crystal, symmetry, system, theory, remark, result
monoclinic SiO2 (silicon dioxide), C2, "-2.4% biaxial strain in the (010) plane, other dimensions held", non-SCC DFTB (tight binding), -, lowest ω_opt(Γ) (< 0 if imaginary) 48.49 cm-1
tetragonal ZrCuAg2, I4/mmm, -, SevenNet-l3i5 (machine-learned potential), -, lowest ω_opt(Γ) (< 0 if imaginary) 94.78 cm-1
cubic CdPd2Cu, Fm-3m, -, DFT (PBEsol), -, lowest ω_opt(Γ) (< 0 if imaginary) 144.1 cm-1
YSc2AlN4, Pm, -, DFT (PBEsol), -, lowest ω_opt(Γ) (< 0 if imaginary) 98.91 cm-1; direction-averaged optical dielectric constant 6.731; long-wavelength refractive index n∞ averaged over polarisation directions 2.594
cubic AgCuSb, F-43m, -, DFT (PBEsol), -, lowest ω_opt(Γ) (< 0 if imaginary) 114.8 cm-1
ilmenite-type zinc metatitanate, -, -, r2SCAN meta-GGA, -, lowest ω_opt(Γ) (< 0 if imaginary) 138.1 cm-1
cubic MgNiCuZn, F-43m, at 5 GPa, r2SCAN meta-GGA, -, lowest ω_opt(Γ) (< 0 if imaginary) 155.4 cm-1
CoNi3Al4, P4/mmm, -, r2SCAN meta-GGA, -, lowest ω_opt(Γ) (< 0 if imaginary) 160.4 cm-1
trigonal Ni2AgCuIn2, P3m1, "-3% biaxial strain in the (11-20) plane, other dimensions held", SevenNet-l3i5 (machine-learned potential), -, lowest ω_opt(Γ) (< 0 if imaginary) 79.20 cm-1
cubic Mn2CoAl, F-43m, +4.5% shear strain between [110] and [001], DFT (PBEsol), doubtful, lowest ω_opt(Γ) (< 0 if imaginary) 242.6 cm-1
tetragonal Ta2Tl, I4/mmm, -, r2SCAN meta-GGA, -, lowest ω_opt(Γ) (< 0 if imaginary) 110.6 cm-1
orthorhombic lanthanum gallium oxide, Pnma, "+1.5% biaxial strain in the (001) plane, other dimensions held", r2SCAN meta-GGA, -, lowest ω_opt(Γ) (< 0 if imaginary) 74.10 cm-1; direction-averaged optical dielectric constant 4.644; long-wavelength refractive index n∞ averaged over polarisation directions 2.155
monoclinic Au4AgIn, C2/m, -1.6% uniaxial strain along [001], PET-OMAD-S (machine-learned potential), -, lowest ω_opt(Γ) (< 0 if imaginary) 57.60 cm-1
rhombohedral AuAlSe2, R-3m, -, PET-OMat-S (machine-learned potential), -, lowest ω_opt(Γ) (< 0 if imaginary) 54.14 cm-1
monoclinic CsSnF2Br, Cm, -, DFT (PBEsol), -, lowest ω_opt(Γ) (< 0 if imaginary) 46.05 cm-1; direction-averaged optical dielectric constant 3.283; long-wavelength refractive index n∞ averaged over polarisation directions 1.812
K2NaP, F-43m, -, PET-OMat-S (machine-learned potential), -, lowest ω_opt(Γ) (< 0 if imaginary) 89.98 cm-1